Crystal, Space group, Functional, Absolute CBM offset between spin channels [eV], Vertical energy gap from the conduction band edge to the next band up [eV], Minimum splitting between the top two valence bands near the VBM [eV], Effective hole mass mh* along the direction of smallest mass [m0], Effective hole mass mh* along the direction of largest mass [m0], abs(Ev↑ − Ev↓) [eV]
Cd₄Te₃S, "R3m, rhombohedral", "a calculation of effective masses (r²SCAN on HSE06's structure, without spin-orbit coupling)", 0.00, 1.48, 0.00, 0.50, 6.08, 0.00